α-MnS (Fm-3m): calculated and measured properties

### Density
| source | value | notes |
|---|---|---|
| experiment | 4.05 g/cm³ | alabandite, given as specific gravity, natural mineral |
| experiment | 4 g/cm³ | - |
| r2SCAN meta-GGA | 4.19 g/cm³ | calculated |
| HSE06 hybrid DFT | 4.1 g/cm³ | calculated |
| DFT (PBE) | 4.05 g/cm³ | calculated |
| r2SCAN+rVV10 | 4.24 g/cm³ | calculated |
| r2SCANh | 4.13 g/cm³ | calculated |
| r2SCAN+U+rVV10 | 4.11 g/cm³ | calculated |
| HSE06+D3 | 4.32 g/cm³ | calculated |

### C11
| source | value | notes |
|---|---|---|
| experiment | 143 GPa | NaCl structure |
| DFT (PBEsol) | 172.3 GPa | calculated |
| r2SCAN meta-GGA | 131.5 GPa | calculated |
| PET-OMat-S (machine-learned potential) | 148.1 GPa | calculated |

### Heat capacity at 300 K
| source | value | notes |
|---|---|---|
| experiment | 11.94 cal/(mol K) | heat capacity, 293 K |
| r2SCAN, quasi-harmonic to first order, at constant pressure | 47.8 J/(K mol MnS) | calculated |
| r2SCAN meta-GGA | 47.8 J/(K mol MnS) | calculated |
| r2SCAN, quasi-harmonic to first order, at constant pressure, with the electrons' part, if any | 47.8 J/(K mol MnS) | calculated |